At the r²SCAN with HSE06 band edges level, the point defect Al_Ti in normal spinel Mg2TiO4 (remark: further charges may be stable) shows a (0/−) CTL above the VBM of 1.87 eV and a (0/−) CTL below the CBM of 4.43 eV.
At the r²SCAN level, TiHg (P4/nmm, tetragonal) shows a theoretical band gap of 0.00 eV.
According to r²SCAN+U, FeTaO4 (Pbcn, orthorhombic) (300 K) has a size of cubic forces relative to harmonic forces in per cent for classical thermal motion of 14, a percentage contribution of four-phonon processes to the scattering of heat-carrying phonons of 4 and a percentage contribution of tunneling to thermal conductivity of 9.
At the r²SCAN level, Ni2Rh4Pt3 (C2/m) shows a magnitude of m_s(Ni) with SOC of 1.04 μB, a magnitude of m_s(Pt) with SOC of 0.28 μB and a total spin moment (SOC included) of 5.36 μB per formula unit.
At the GGA-PBEsol level, TiRh7 (Fm-3m, cubic) shows a lowest zone-centre optic mode frequency (negative when imaginary) of 123.0 cm^-1.
At the r²SCAN shifted to the HSE06 gap level, NaLaW2O8 (I-4) shows a static index of refraction (electronic only) of 1.97, an ε_∞ of 3.90, a n at 589 nm of 2.01, a Δn (long-wavelength limit) of 0.036, a refractive-index anisotropy at 589 nm of 0.038 and a ν_d of 37. Experimentally, NaLaW2O8 (I41/a) has a refractive index of 1.95 (single crystal, approximate, 1% Nd-doped laser crystal).
At the r²SCAN level, PtSn (P63/mmc) (on the lattice of TiSn) (remark: without LO-TO splitting) shows an ω_max(Γ) of 138 cm^-1.
According to r²SCAN with spin–orbit coupling, V6Mn5Co (Immm) has a spin magnetization of 0.10 T.
According to r²SCAN+rVV10, InSnF3 (Cmc2_1, orthorhombic) (remark: has imaginary modes) has a largest imaginary phonon frequency of -81 cm^-1, an ω_max of 439 cm^-1 and a maximum ω_LO(Γ) of 439 cm^-1.
At the r²SCAN level, CuMg2Nb2O8 (C2/c) shows a shortest Nb–O bond length of 1.84 angstrom, a shortest Cu–O bond length of 1.91 angstrom and a shortest Mg–O bond length of 1.98 angstrom.
According to r²SCAN, Ti2Pt3Cu4 (C2/m, monoclinic) has a bare plasma frequency ω_pl of 3.68 eV, a root-mean-square Fermi velocity of 4.19 ×10⁵ m/s, a bulk resistivity × electron mean free path of 18.0 ×10⁻¹⁶ Ω m², a minimum plasma energy ħω_p of 3.05 eV, a largest intraband plasma frequency of 4.25 eV and a product of resistivity and electron mean free path along the most favourable axis of 13.3 ×10⁻¹⁶ Ω m².
At the r²SCAN+rVV10 level, a film of Al(001) on Mo2C(111) (remark: this method failed its lab check) shows a work of separation W_sep of 3.40 J/m^2, a metal–substrate work of adhesion W_a (not exceeding 2σ_metal) of 2.39 J/m^2 and a contact angle of 0 °.
According to BLYP, Zr2Nb2Pd (I4/mmm) has a cell volume per atom of 20.1 Å³ per atom.
According to r²SCAN+U, Mg2CrV3O8 (R-3) (at 300 K) has a median mean free path (MFP) of heat-conducting phonons of 150 nm, a median phonon group velocity (heat-carrying modes) of 4.1 km/s and a median lifetime of the phonons responsible for heat conduction of 26 ps.
At the r²SCAN+rVV10 level, BaLa2P (R3m, rhombohedral) shows a formation enthalpy of -0.83 eV/atom.
At the r²SCAN level, TlV5S8 (Cm, monoclinic) shows a magnetization of 0.091 T.
According to HSE, HfVF6 (R-3, rhombohedral) has a theoretical minimum direct band gap of 4.08 eV.
According to r²SCAN, GaAl2(PO4)3 (C2, monoclinic) has an electron Fröhlich coupling constant of 2.22, an e⁻ polaron binding energy of 184 meV, an electron polaron mass of 0.94 m_e, a Fröhlich α (holes) of 8.92 and a mean polar LO phonon energy of 80 meV.
According to r²SCAN, AgScV2O7 (C2, monoclinic) has a 44 component of the elastic stiffness tensor in Voigt notation of 52.3 GPa, a 55 component of the elastic stiffness tensor in Voigt notation of 52.8 GPa, a 66 component of the elastic stiffness tensor in Voigt notation of 27.3 GPa, a 15 component of the elastic stiffness tensor in Voigt notation of -8.5 GPa, a 25 component of the elastic stiffness tensor in Voigt notation of 14.6 GPa and a 35 component of the elastic stiffness tensor in Voigt notation of 13.9 GPa.
According to r²SCAN, PtCu2Zn6 (P-3m1, trigonal) has an abs. cross section per particle volume (small sphere in water, 400–700 nm) of 15 μm²/μm³ and an abs. cross section per particle volume (small sphere in water, 700–1350 nm) of 2.8 μm²/μm³.
At the vdW-DF-cx level, Sr2RhCdN (P4/mmm, tetragonal) shows a theoretical band gap of 0.00 eV.
According to r²SCAN, Sc5BiSb4 (C2/m, monoclinic) has a cell volume per atom of 25.8 Å³ per atom.
According to r²SCAN, Hg3STe2(100) surface (Cmc2_1, orthorhombic) (6.7-Å-thick slab) has a theoretical direct band gap of 1.423 eV.
According to r²SCAN and r²SCAN+rVV10, SeS2 (C2, monoclinic) (remark: signs depend on the cell's orientation) has a r22 Pockels coefficient of 14.8 pm/V, a r12 Pockels coefficient of -8.13 pm/V, a r61 Pockels coefficient of -7.26 pm/V, a r43 Pockels coefficient of 1.95 pm/V, a r63 Pockels coefficient of 1.21 pm/V and a r32 Pockels coefficient of 1.14 pm/V.
According to HSE, the point defect Tb_Cd in hexagonal CdTe (remark: 4f levels left out) has a (+/0) CTL above the VBM of 1.60 eV and a (+/0) CTL below the CBM of 0.01 eV.
According to r²SCAN, xenotime-type DyAsO4 has a shear modulus G of 62 GPa and a Young's modulus of 162 GPa.
At the r²SCAN level, BaLaNi2P2 (P-3m1) shows a ρλ along the worst axis of 148 ×10⁻¹⁶ Ω m².
According to BEEF-vdW, Sc2Co (I4/mcm) has a spin moment per Sc atom of 0.00 μB and a spin moment per Co atom of 0.00 μB.
At the r²SCAN level, the V–W antisite pair in V2WO8 (Cm, monoclinic) (charge: 0) shows an E_f (close antisite pair) of 0.11 eV.
At the Boltzmann transport with scattering in proportion to the density of states (r²SCAN's bands fitted to HSE06's, with spin-orbit coupling) level, K2Ni3Se4 (Fddd, orthorhombic) (temperature: 600, bands: hse06, doping: 19) shows a S (n_e = 10¹⁹ cm⁻³, T = 600 K, τ⁻¹ ∝ DOS) of -463 μV K⁻¹ and a p-type Seebeck coefficient S (10¹⁹ cm⁻³, 600 K, DOS-proportional scattering) of 441 μV K⁻¹.
At the r²SCAN shifted to the HSE06 gap level, c-Na3PSe4 shows a direct optical absorption coefficient α at λ = 589 nm of 0.00 per μm and a limiting efficiency of a 0.5-micrometre-thick solar cell based on the direct absorption spectrum of 3.1 %.
At the r²SCAN with HSE06 band edges level, the point defect Ta_Li in Li5TaO5 (C2/m, monoclinic) (4i site, fractional coordinates 0.29, 0, 0.15, growth regime where this defect forms most readily) (remark: further charges may be stable) shows a defect formation energy ΔH_D,q (q = +4, E_F = E_V) of -11.83 eV, a defect formation energy ΔH_D,q (q = +3, E_F = E_V) of -8.60 eV, a defect formation energy ΔH_D,q (q = +2, E_F = E_V) of -4.55 eV, a defect formation energy ΔH_D,q (q = 0, E_F = E_V) of 3.90 eV and a defect formation energy ΔH_D,q (q = -1, E_F = E_V) of 8.65 eV.